Calculations on HfO₂ with a Sb₃Co overlayer with r²SCAN (remark: a learned potential made the glass) yield a separated-electrode WF of 4.479 eV and a work per unit area to separate the interface without relaxation of 0.267 J/m². Calculations on crystalline MoTiC2 on amorphous Al2O3 with 7 O/nm² between them with r²SCAN (remark: a learned potential made the glass) yield a separated-electrode WF of 5.335 eV. Calculations on HfO₂ with a ReZr overlayer with r²SCAN (remark: a learned potential made the glass) yield a separated-electrode WF of 3.350 eV and a work per unit area to separate the interface without relaxation of 3.464 J/m². Calculations on Al₂O₃ with a crystalline NbC overlayer with r²SCAN (remark: a learned potential made the glass) yield a separated-electrode WF of 3.702 eV and a work per unit area to separate the interface without relaxation of 1.289 J/m². With r²SCAN, we obtain for Al₂O₃ with a crystalline Zr₃ScC₄ overlayer (remark: a learned potential made the glass) a separated-electrode WF of 4.436 eV and a work per unit area to separate the interface without relaxation of 3.872 J/m². Calculations on crystalline Mo3VC4 on amorphous ZrO2 with r²SCAN (remark: a learned potential made the glass) yield a separated-electrode WF of 4.171 eV and a work per unit area to separate the interface without relaxation of 1.287 J/m². With r²SCAN, we obtain for HfO₂ with a crystalline Ta₃Lu overlayer (remark: a learned potential made the glass) a separated-electrode WF of 3.880 eV and a work per unit area to separate the interface without relaxation of 3.757 J/m². With r²SCAN, we obtain for Ru3Fe on amorphous HfO2 (remark: a learned potential made the glass) a separated-electrode WF of 4.569 eV and a work per unit area to separate the interface without relaxation of 2.003 J/m². With r²SCAN, we obtain for Al3Y on amorphous Al2O3 (remark: a learned potential made the glass) a separated-electrode WF of 3.31 eV and a work per unit area to separate the interface without relaxation of 1.89 J/m². With r²SCAN, we obtain for largely disordered MgSr on amorphous Al2O3 with 7 O/nm² between them (remark: a learned potential made the glass) a separated-electrode WF of 3.070 eV. Calculations on Al₂O₃ with a RuW overlayer with r²SCAN (remark: a learned potential made the glass) yield a separated-electrode WF of 4.340 eV and a work per unit area to separate the interface without relaxation of 2.148 J/m². With r²SCAN, we obtain for Al₂O₃ with a Sb₃Pt overlayer (remark: a learned potential made the glass) a separated-electrode WF of 4.478 eV and a work per unit area to separate the interface without relaxation of 0.207 J/m². With r²SCAN, we obtain for ZrO₂ with a crystalline WN overlayer, with 2 interfacial O atoms per nm² (remark: a learned potential made the glass) a separated-electrode WF of 5.050 eV and a work per unit area to separate the interface without relaxation of 3.532 J/m². With r²SCAN, we obtain for ZrO₂ with a largely disordered La₃Cd overlayer (remark: a learned potential made the glass) a separated-electrode WF of 2.721 eV and a work per unit area to separate the interface without relaxation of 4.394 J/m².